DFT results

orthorhombic LaI5 (P2_12_12); r2SCAN+rVV10; effective mass of electrons: 1.16 m0
cubic CuRh3 (Pm-3m); rSCAN (remark: doubtful: it includes the strain energy of another functional's geometry); formation energy per atom: 0.10 eV per atom